First-principles data

We ran HSE06 on a tetragonal TaCu₅(101) slab (#123) (slab thickness = 10.5 Å) and found that its calculated VBM–CBM gap is 0.00 eV.
When SrCa2O3 (Immm) is calculated with r²SCAN, the bulk elastic modulus is 107 GPa.
We ran r²SCAN+rVV10 on MnSe5 (P2/m) and found that its Vzz(Mn) is -1.02 ×10²¹ V/m², its Mn quadrupolar asymmetry parameter ηQ is 0.59, its magnitude of the Mn quadrupole coupling constant is 8.11 MHz and its highest Mn NQR frequency is 2.29 MHz.
We ran AM05 on neutral Rh_Sn in tetragonal CrRh₂Sn (#139) (vs. pure elements, 32 atoms/cell) (remark: doubtful: it includes the strain energy of another functional's geometry) and found that its E_form is 1.95 eV.
When orthorhombic KCuS (#62) is calculated with HSE06, the electron effective mass m* is 0.57 m₀.
When monoclinic K₂Ag₂TeSe₄ (#12) is calculated with r²SCAN+rVV10, the E_f is -0.56 eV per atom.
When rhombohedral Sc₆WO₁₂ (#148) is calculated with PBEsol, the static dielectric constant ε0 is 30.4.
When monoclinic Ba₃SrCa₂S₆ (#12) is calculated with HSE06, the calculated VBM–CBM gap is 3.08 eV.
We ran PBEsol on tetragonal Y₂Zr₄Pt₅Rh (#139) and found that its DOS near EF (about ±0.4 eV) is 0.819 states/eV per atom, its G_Hill is 38.27 GPa, its Hill-averaged Young's modulus is 105.2 GPa, its frequency of the highest optical mode at Γ in the computed cell is 203.0 cm^-1, its Poisson's ratio (Hill) is 0.375 and its longitudinal sound velocity vl (polycrystalline) is 4.021 km s⁻¹.
We ran r²SCAN on monoclinic Ho₅Ir₂ (#15) and found that its single-crystal elastic constant C44 is 38.0 GPa, its single-crystal elastic constant C55 is 35.5 GPa, its single-crystal elastic constant C66 is 16.0 GPa, its single-crystal elastic constant C15 is 2.2 GPa, its single-crystal elastic constant C25 is -4.2 GPa and its single-crystal elastic constant C35 is -0.4 GPa.
When monoclinic KHgPdCl₆ (#5) is calculated with r²SCAN+rVV10, the mean atomic volume is 27.8 Å3/atom.
We ran r²SCAN on trigonal NaNiIO₆ (#149) and found that its electron effective mass m* is 4.40 m₀.
We ran HSE06 on K3Ag3Ta2S8 (C2/c) and found that its calculated minimum direct energy gap is 3.21 eV, its calculated electronic band gap Eg with SOC included is 3.19 eV and its calculated smallest direct gap including spin–orbit coupling (SOC) is 3.20 eV.
We ran r²SCAN+U on an orthorhombic ZnFeF₄(010) slab (#65) (F-terminated, with ZnFeF₂ beneath) and found that its calculated band gap at the surface is 2.17 eV.
When Sc13Zr3 (Amm2) is calculated with r²SCAN, the mean atomic volume is 24.6 Å3/atom.
We ran r²SCAN on Co4Ni4Ir (C2/m) and found that its dNN(Co–Co) is 2.44 Å, its nearest-neighbour Co–Ni distance is 2.44 Å, its dNN(Ni–Ni) is 2.44 Å and its nearest-neighbour Ni–Ir distance is 2.51 Å.